{"formula": "Cu2Sc2P3", "sg": "No. 12", "xc": "r²SCAN", "C44 [GPa]": 72.0, "C55 [GPa]": 73.9, "C66 [GPa]": 45.1, "C15 [GPa]": -8.8, "C25 [GPa]": 3.7, "C35 [GPa]": -24.0}
{"formula": "Mg2NaKCl6", "sg": "No. 15", "xc": "r2SCAN+rVV10", "distance between the nearest magnesium and chlorine atoms [angstrom]": 2.29, "distance between the nearest sodium and chlorine atoms [angstrom]": 2.70, "distance between the nearest potassium and chlorine atoms [angstrom]": 3.00}
{"formula": "Al3AgAs2Te2", "sg": "No. 115", "case": "As_Al center, Wyckoff 2f, x = 0.5, y = 0.5, z = 0.28", "xc": "r2SCAN+rVV10 with HSE06 band edges", "remark": "further charges may be stable", "(0/-2) CTL above the VBM [eV]": 1.19, "(0/-2) CTL below the CBM [eV]": 0.34}
{"formula": "pyrochlore Lu2Ge2O7", "sg": "Fd-3m", "xc": "HSE06", "calculated direct gap E_g^dir [eV]": 5.49}